Simulation summary

Formula, Space group, Case, Method, Average isomer shift relative to Ir metal [mm/s]
MgIr3Al2, P4/mmm, Mössbauer signal from 193Ir nuclei, r2SCAN, -0.39